Computed values

Task: estimate the r²SCAN result for CuInHfSeS2 in Cmcm.
Answer: formation enthalpy -1.0 eV/atom

Q: What does r2SCAN+U give for Ru-1212 (Sr2GdCu2RuO8) in P4/mmm?
A: The dNN(Cu–O) is 1.93 Å, the dNN(Ru–O) is 1.93 Å, the dNN(Gd–O) is 2.43 Å and the dNN(Sr–O) is 2.74 Å.

Q: What does r²SCAN give for ThAsS in P4/nmm?
A: The L* (CIELAB colour) is 63, the colour parameter a* is 11, the b* (CIELAB color) is 2 and the C* is 11.

Q: What does r2SCAN+rVV10 give for Pb4GeTe5 in I4?
A: The dNN(Ge–Te) is 2.77 Å and the dNN(Pb–Te) is 3.15 Å.